Simulation summary

tetragonal In2Pb2O5 (P4/mmm) by DFT (LDA) -> unit-cell volume (9 atoms) 134.0 Å³
tetragonal ScAuFr2Br2Cl4 (I4/mmm) by DFT-r2SCAN -> unit-cell volume 661.8 Å³, number of formula units Z 2, volume per atom 33.09 Å³
tetragonal SnIrNiLaP (P4/nmm) by DFT-r2SCAN -> unit-cell volume (Z = 2) 186.7 Å³
baddeleyite (zirconia) by PET-MAD-S 1.6+D3(BJ) (machine-learned potential) -> unit-cell volume 140.2 Å³, number of formula units Z 4